Calculated properties

[r2SCAN] NaCu3Ti4O12 in Im-3, cubic: unit-cell volume (40 atoms) = 398.0 Å³, volume per atom = 9.950 Å³
[r²SCAN+rVV10] Ti15S28 in P-3, trigonal: unit-cell volume = 809.7 Å³, number of atoms in the cell = 43
[r²SCAN+rVV10] PdO2 in P-3m1, trigonal: unit-cell volume = 33.20 Å³, number of formula units Z = 1
[MS2] Pt in Cmcm, orthorhombic: unit-cell volume = 60.05 Å³, number of atoms in the cell = 4